We ran r2SCAN+rVV10 on the (110) surface of In2SnS (I-42d) and found that its surface energy σ is 0.50 J m-2.
When a ZrPdAu2(010) slab (Pmmn) is calculated with r2SCAN, the surface energy σ is 1.44 J m-2.
We ran r2SCAN+rVV10 on a HgZn2Be7Te10(301) slab (C2) and found that its surface energy σ is 0.49 J m-2.
We ran r2SCAN on a Nb5GaC2(010) slab (Immm) and found that its surface energy σ is 2.32 J m-2.
When a BaZnOS(100) slab (Pca2_1) (film 15.6 angstroms in thickness) is calculated with r2SCAN, the surface energy σ is 0.42 J m-2.
When the (10-2) surface of TlDyP2Se6 (P21) is calculated with r2SCAN+rVV10, the surface energy σ is 0.39 J m-2.
We ran r2SCAN on a Cs2SnO3(100) slab (Cmcm) and found that its surface energy σ is 0.33 J m-2.
When a NiPtSi2(001) slab (P2_1/m) (top layer Si, then Pt) is calculated with r2SCAN, the surface energy σ is 1.58 J m-2.
We ran r2SCAN on the (20-3) surface of Sb3AsTe6 (P21/m) and found that its surface energy σ is 0.09 J m-2.
We ran r2SCAN on an Ag2CdSiO4(213) slab (I-4) and found that its surface energy σ is 0.67 J m-2.
We ran r2SCAN on a rutile-type FeO2(100) slab and found that its surface energy σ is 0.56 J m-2.
When the (110) surface of MgRu2Ga2 (P4/mbm) (ending in half a plane of Mg over Ru) is calculated with r2SCAN, the surface energy σ is 1.75 J m-2.
We ran r2SCAN on a Ti4Al5(101) slab (I4/mmm) and found that its surface energy σ is 1.93 J m-2.
We ran r2SCAN on an Ag2HgGeSe2S2(001) slab (C2) and found that its surface energy σ is 0.28 J m-2.
We ran PBEsol on a SrPd2Al(010) slab (Pmmn) (film 3.4 angstroms in thickness) and found that its surface energy σ is 1.36 J m-2.
When a PdCuZnAl(110) slab (P4mm) (film 8.6 angstroms in thickness) is calculated with HISS (remark: doubtful: it includes the strain energy of another functional's geometry), the surface energy σ is 1.28 J m-2.
We ran r2SCAN on a Ti8TaW11N20(11-3) slab (Pm) and found that its surface energy σ is 2.70 J m-2.
When a Sr2NiMoO6(112) slab (I4/m) is calculated with r2SCAN, the surface energy σ is 1.18 J m-2.
When a Sr7NiGa16Te16Se16(100) slab (P2) (spin-paired calculation) is calculated with r2SCAN, the surface energy σ is 0.34 J m-2.
We ran PBEsol on a CaLa2Ru(100) slab (C2/m) (film 18.8 angstroms in thickness) and found that its surface energy σ is 0.48 J m-2.
We ran PBEsol+U on a K2NiF6(110) slab (Fm-3m) (film 5.7 angstroms in thickness) and found that its surface energy σ is 0.24 J m-2.
We ran GAM on a Rh3Pd(110) slab (P4/mmm) (film 5.7 angstroms in thickness) (remark: doubtful: it includes the strain energy of another functional's geometry) and found that its surface energy σ is 1.93 J m-2.
We ran r2SCAN on a BaZn(CO3)F2(10-12) slab (P6_3/m) and found that its surface energy σ is 0.59 J m-2.
When the (110) surface of LiHgIn3Bi4 (P-43m) is calculated with r2SCAN+rVV10, the surface energy σ is 0.39 J m-2.